DFT results

compound & space group & functional & result \\
\hline
CdZnS2 & I-42d & r2SCAN shifted to the HSE06 gap & computed onset above band gap 0.04 eV; onset of direct absorption at 10 per μm 3.82 eV; direct absorption at 589 nm 0.00 per μm; efficiency of an ideal solar cell 0.5 μm thick by direct absorption 9.8 % \\
Rb2HgF8 & C2/m & r2SCAN shifted to the HSE06 gap & computed onset above band gap 0.24 eV; onset of direct absorption at 10 per μm 2.71 eV; direct absorption at 589 nm 0.00 per μm; efficiency of an ideal solar cell 0.5 μm thick by direct absorption 4.1 % \\
thallium zirconium sulfide (Tl$_{2}$ZrS$_{3}$) & P2$_{1}$/m & r2SCAN+rVV10 shifted to the HSE06 gap & computed onset above band gap 0.44 eV; onset of direct absorption at 10 per μm 2.68 eV; direct absorption at 589 nm 3.7 per μm; efficiency of an ideal solar cell 0.5 μm thick by direct absorption 20.0 % \\
alpha-ytterbium(II) hydride & - & r2SCAN shifted to the HSE06 gap+SOC & computed onset above band gap 0.09 eV; onset of direct absorption at 10 per μm 1.72 eV; direct absorption at 589 nm 36 per μm; efficiency of an ideal solar cell 0.5 μm thick by direct absorption 27.3 % \\
thallium cobalt hafnium sulfide (TlCoHfS$_{3}$) & P2$_{1}$/m & r2SCAN shifted to the HSE06 gap & computed onset above band gap 0.08 eV; onset of direct absorption at 10 per μm 1.95 eV; direct absorption at 589 nm 6.5 per μm; efficiency of an ideal solar cell 0.5 μm thick by direct absorption 30.3 % \\
potassium chloroaurate & P2$_{1}$/c & r2SCAN+rVV10 shifted to the HSE06 gap & computed onset above band gap 0.44 eV; onset of direct absorption at 10 per μm 3.40 eV; direct absorption at 589 nm 0.00 per μm; efficiency of an ideal solar cell 0.5 μm thick by direct absorption 4.6 % \\
intermetallic CsBi & P2$_{1}$/c & r2SCAN shifted to the HSE06 gap+SOC & computed onset above band gap 0.01 eV; direct absorption at 589 nm 31 per μm; efficiency of an ideal solar cell 0.5 μm thick by direct absorption 20.0 % \\
CaLi$_{2}$SiSe$_{4}$ & I$\bar{4}$2m & r2SCAN shifted to the HSE06 gap & computed onset above band gap 1.12 eV; onset of direct absorption at 10 per μm 4.29 eV; direct absorption at 589 nm 0.00 per μm; efficiency of an ideal solar cell 0.5 μm thick by direct absorption 0.8 % \\
beryllium diphosphide & P2$_{1}$/c & r2SCAN shifted to the HSE06 gap & computed onset above band gap 0.31 eV; onset of direct absorption at 10 per μm 3.56 eV; direct absorption at 589 nm 1.9 per μm; efficiency of an ideal solar cell 0.5 μm thick by direct absorption 17.3 % \\
CaHgF6 & R-3 & r2SCAN shifted to the HSE06 gap & computed onset above band gap 0.89 eV; onset of direct absorption at 10 per μm 3.42 eV; direct absorption at 589 nm 0.00 per μm; efficiency of an ideal solar cell 0.5 μm thick by direct absorption 1.5 % \\
CuBaPo2O7 & Ama2, orthorhombic & r2SCAN shifted to the HSE06 gap & computed onset above band gap 0.01 eV; onset of direct absorption at 10 per μm 2.33 eV; direct absorption at 589 nm 4.9 per μm; efficiency of an ideal solar cell 0.5 μm thick by direct absorption 28.7 % \\
lithium chromium molybdenum oxide (Li$_{4}$CrMoO$_{6}$) & C2 & r2SCAN+U shifted to the HSE06 gap & computed onset above band gap 0.08 eV; onset of direct absorption at 10 per μm 3.21 eV; direct absorption at 589 nm 1.1 per μm; efficiency of an ideal solar cell 0.5 μm thick by direct absorption 14.8 % \\
thallium silver aluminum selenide (TlAg$_{2}$AlSe$_{4}$) & I$\bar{4}$ & r2SCAN+rVV10 shifted to the HSE06 gap & computed onset above band gap 0.07 eV; onset of direct absorption at 10 per μm 1.91 eV; direct absorption at 589 nm 20 per μm; efficiency of an ideal solar cell 0.5 μm thick by direct absorption 29.8 % \\
sodium lithium niobium selenide (NaLiNb$_{2}$Se$_{4}$) & P$\bar{3}$m1 & r2SCAN shifted to the HSE06 gap & computed onset above band gap 0.62 eV; onset of direct absorption at 10 per μm 1.62 eV; direct absorption at 589 nm 37 per μm; efficiency of an ideal solar cell 0.5 μm thick by direct absorption 15.8 % \\
cesium cobalt chloride (Cs$_{3}$CoCl$_{7}$) & P2$_{1}$/c & r2SCAN+U+rVV10 shifted to the HSE06 gap & computed onset above band gap 0.09 eV; onset of direct absorption at 10 per μm 1.39 eV; direct absorption at 589 nm 17 per μm; efficiency of an ideal solar cell 0.5 μm thick by direct absorption 30.0 % \\
chromium disilicide & Fddd & r2SCAN shifted to the HSE06 gap & computed onset above band gap 0.39 eV; onset of direct absorption at 10 per μm 1.41 eV; direct absorption at 589 nm 34 per μm; efficiency of an ideal solar cell 0.5 μm thick by direct absorption 16.9 % \\